Calculated properties

## (010)-oriented monoclinic AgZn<sub>3</sub>AuO<sub>5</sub> surface [Cm]
r2SCAN results
surface ionization energy: 5.81 eV

## orthorhombic ZnNiPtO<sub>4</sub> [Imma], at a temperature of 600 K
r2SCAN+U results
lattice thermal conductivity: 16 W/(m K)
isotopically pure lattice thermal conductivity: 16 W/(m K)
lattice thermal conductivity in 100 nm grains: 8.0 W/(m K)
lattice thermal diffusivity: 4.5 mm²/s
isochoric heat capacity: 3.49 MJ/(m³ K)
heat capacity weighted anharmonic linewidth percent of frequency: 1.8

## trigonal Si<sub>6</sub>GeC<sub>5</sub> [P31m], sheared by +1.5% between the [1-100] and [0001] axes
rMGGAC results
remark: doubtful: the run may have ended in a false, metastable or unconverged electronic or spin state
calculated band gap: 2.06 eV

## triclinic Ba<sub>2</sub>Mn(AsO<sub>4</sub>)<sub>2</sub> [P-1]
r2SCAN+U results
energy above hull: 65 meV/atom
density: 4.86 g/cm³

## amorphous Si55Mg45 oxynitride with 32% N
r2SCAN results
remark: a learned potential made the glass
formation energy: -2.295 eV/atom

## rhombohedral CaGeIn<sub>4</sub>O<sub>8</sub> [R3m]
HSE06 results
volume: 13.9 Å³ per atom

## monoclinic NaGd(NH<sub>2</sub>)<sub>4</sub> [C2/c]
r2SCAN results
distance to the next valence band of its spin: 0.02 eV

## SnO<sub>2</sub>, migration of the aluminum interstitial, rutile, 3+ charge state
HSE06 results
remark: this method missed its lab check
migration barrier (along [0 0 1]): 0.20 eV

## orthorhombic Ba<sub>4</sub>SeCl<sub>6</sub> [Imm2]
r2SCAN+rVV10 results
distance to the next valence band: 0.39 eV

## RbKPt [Pnma], (201) surface
r2SCAN+rVV10 results
surface energy: 0.41 J/m²

## tetragonal Ta<sub>2</sub>Co<sub>2</sub>In [P4/mbm]
r2SCAN results
mean Bader basin volume (Ta): 14.7 Å³
mean Bader basin volume (Co): 14.4 Å³
mean Bader basin volume (In): 18.4 Å³

## Cu2BeSiS4 [I-42m], Cr on Cu's site, in the growth that favours it most
r2SCAN with HSE06 band edges results
remark: further charges may be stable
formation energy with Fermi level in mid gap: 1.57 eV

## Li9B6As [P63/mcm]
r2SCAN+rVV10 results
net magnetic moment: 0.00 μB per atom

## Gd2Pd2O5 [P42/m], at 300 K
r2SCAN results
cubic forces at classical thermal displacements percent of harmonic: 16
four phonon percent of heat carrying phonons scattering: 6
tunnelling percent of conductivity: 5

## cubic CaTl<sub>3</sub> [Pm-3m]
r2SCAN results
colour CIELAB (L*): 94
colour CIELAB (a*): 0.00
colour CIELAB (b*): 3
colour CIELAB (C*): 3

## cubic Al [Fm-3m], V as a dilute alloying solute
r2SCAN results
remark: it replaces Al
heat of solution from its element: -0.73 eV
heat of solution at saturation: 0.62 eV
change of volume: -3.0 Å³ per solute atom
solute moment: 1.6 μB